1. ScZrNi4B4C2 [P4/mmm]: DFT-r2SCAN magnetic moment 0.00 μB per atom
2. Nb2VCr2N5 [R3m]: DFT-r2SCAN magnetic moment 0.52 μB per atom
3. CdAlSbS [R3m]: HSE06+D3 magnetic moment 0.00 μB per atom
4. ThCrS3 [Pnma], (001) surface, 5.8 Å film: HISS (remark: not the ground state) magnetic moment 0.80 μB per atom